Computed values

Formula	Symmetry	Theory	Mean interatomic distance between indium and its 5 nearest neighbouring atoms [Å]	Mean interatomic distance between aluminum and its 5 nearest neighbouring atoms [Å]
Y2AlInO6	Cm	r2SCAN	2.130	1.900